Calculated properties

r2SCAN + SOC predicts that electrons as charge carriers in orthorhombic tin selenide in Pnma (remark: The undoped crystal's own electrons and holes change the coefficient by 10 μV/K or more up to 10¹⁸ per cm³ at 900 K, and the second set's often at heavier doping and lower temperature too. Those values hang on the gap, and on giving electrons and holes the same relaxation time. r2SCAN usually makes a gap too narrow. HSE06 gives these bands a gap of 1.01 eV) has a Seebeck coefficient at 600 K and a carrier concentration of 1e+18 cm⁻³ of -523 μV/K, a Seebeck coefficient at 600 K and a carrier concentration of 1e+19 cm⁻³ of -332 μV/K, a Seebeck coefficient at 600 K and a carrier concentration of 1e+20 cm⁻³ of -186 μV/K and a Seebeck coefficient at 600 K and a carrier concentration of 1e+21 cm⁻³ of -71 μV/K. r2SCAN + SOC predicts that hole carriers in Ba4Nb2WO12 in R3m (remark: The holes are so heavy that they may hop rather than move in bands, which the calculation assumes) has a Seebeck coefficient at 600 K and a carrier concentration of 1e+18 cm⁻³ of 838 μV/K, a Seebeck coefficient at 600 K and a carrier concentration of 1e+19 cm⁻³ of 640 μV/K, a Seebeck coefficient at 600 K and a carrier concentration of 1e+20 cm⁻³ of 441 μV/K and a Seebeck coefficient at 600 K and a carrier concentration of 1e+21 cm⁻³ of 241 μV/K. HSE06 + SOC gives electrons as charge carriers in monoclinic Rb2KYF6 a Seebeck coefficient at 600 K and a carrier concentration of 1e+18 cm⁻³ of -503 μV/K, a Seebeck coefficient at 600 K and a carrier concentration of 1e+19 cm⁻³ of -307 μV/K and a Seebeck coefficient at 600 K and a carrier concentration of 1e+20 cm⁻³ of -131 μV/K. HSE06 + SOC predicts that electrons in TiO(SO4) in C2/c has a Seebeck coefficient at 600 K and a carrier concentration of 1e+18 cm⁻³ of -759 μV/K, a Seebeck coefficient at 600 K and a carrier concentration of 1e+19 cm⁻³ of -561 μV/K, a Seebeck coefficient at 600 K and a carrier concentration of 1e+20 cm⁻³ of -365 μV/K and a Seebeck coefficient at 600 K and a carrier concentration of 1e+21 cm⁻³ of -182 μV/K. HSE06 + SOC gives electrons in Cu2InGaO4 in P-3m1 a Seebeck coefficient at 600 K and a carrier concentration of 1e+18 cm⁻³ of -480 μV/K, a Seebeck coefficient at 600 K and a carrier concentration of 1e+19 cm⁻³ of -285 μV/K and a Seebeck coefficient at 600 K and a carrier concentration of 1e+20 cm⁻³ of -115 μV/K. r2SCAN + SOC predicts that hole carriers in AgHg2AlSe4 in I-42m (remark: The undoped crystal's own electrons and holes change the coefficient by 10 μV/K or more up to 10¹⁹ per cm³ at 600 K and up to 10²⁰ at 900 K, and the second set's often at heavier doping and lower temperature too. Those values, of which some even have their sign reversed, hang on the gap, and on giving electrons and holes the same relaxation time. r2SCAN usually makes a gap too narrow. HSE06 gives these bands a gap of 0.93 eV) has a Seebeck coefficient at 600 K and a carrier concentration of 1e+18 cm⁻³ of -10 μV/K, a Seebeck coefficient at 600 K and a carrier concentration of 1e+19 cm⁻³ of 499 μV/K, a Seebeck coefficient at 600 K and a carrier concentration of 1e+20 cm⁻³ of 330 μV/K and a Seebeck coefficient at 600 K and a carrier concentration of 1e+21 cm⁻³ of 154 μV/K. r2SCAN + SOC predicts that holes in LaAuO3 in Pbcm has a Seebeck coefficient at 600 K and a carrier concentration of 1e+18 cm⁻³ of 769 μV/K, a Seebeck coefficient at 600 K and a carrier concentration of 1e+19 cm⁻³ of 571 μV/K, a Seebeck coefficient at 600 K and a carrier concentration of 1e+20 cm⁻³ of 372 μV/K and a Seebeck coefficient at 600 K and a carrier concentration of 1e+21 cm⁻³ of 173 μV/K. r2SCAN + SOC predicts that holes in Y2Te4O11 in C2/c has a Seebeck coefficient at 600 K and a carrier concentration of 1e+18 cm⁻³ of 721 μV/K, a Seebeck coefficient at 600 K and a carrier concentration of 1e+19 cm⁻³ of 523 μV/K, a Seebeck coefficient at 600 K and a carrier concentration of 1e+20 cm⁻³ of 326 μV/K and a Seebeck coefficient at 600 K and a carrier concentration of 1e+21 cm⁻³ of 140 μV/K. r2SCAN + SOC predicts that holes in BaAgAuSe2 in Cmme (remark: The undoped crystal's own electrons and holes change the coefficient by 10 μV/K or more up to 10¹⁸ per cm³ at 900 K, and the second set's often at heavier doping and lower temperature too. Those values hang on the gap, and on giving electrons and holes the same relaxation time. r2SCAN usually makes a gap too narrow. HSE06 gives these bands a gap of 1.26 eV) has a Seebeck coefficient at 600 K and a carrier concentration of 1e+18 cm⁻³ of 490 μV/K, a Seebeck coefficient at 600 K and a carrier concentration of 1e+19 cm⁻³ of 295 μV/K, a Seebeck coefficient at 600 K and a carrier concentration of 1e+20 cm⁻³ of 125 μV/K and a Seebeck coefficient at 600 K and a carrier concentration of 1e+21 cm⁻³ of 47 μV/K. HSE06 + SOC predicts that electrons as charge carriers in Cs2Pd3S4 in Fmmm has a Seebeck coefficient at 600 K and a carrier concentration of 1e+18 cm⁻³ of -735 μV/K, a Seebeck coefficient at 600 K and a carrier concentration of 1e+19 cm⁻³ of -537 μV/K, a Seebeck coefficient at 600 K and a carrier concentration of 1e+20 cm⁻³ of -340 μV/K and a Seebeck coefficient at 600 K and a carrier concentration of 1e+21 cm⁻³ of -147 μV/K. r2SCAN + SOC gives electrons as charge carriers in Al2Si2O7 in C2/m a Seebeck coefficient at 600 K and a carrier concentration of 1e+18 cm⁻³ of -474 μV/K, a Seebeck coefficient at 600 K and a carrier concentration of 1e+19 cm⁻³ of -279 μV/K and a Seebeck coefficient at 600 K and a carrier concentration of 1e+20 cm⁻³ of -110 μV/K. r2SCAN + SOC gives hole carriers in Y2ZnTiO6 in P2_1/c a Seebeck coefficient at 600 K and a carrier concentration of 1e+18 cm⁻³ of 853 μV/K, a Seebeck coefficient at 600 K and a carrier concentration of 1e+19 cm⁻³ of 654 μV/K, a Seebeck coefficient at 600 K and a carrier concentration of 1e+20 cm⁻³ of 456 μV/K and a Seebeck coefficient at 600 K and a carrier concentration of 1e+21 cm⁻³ of 258 μV/K.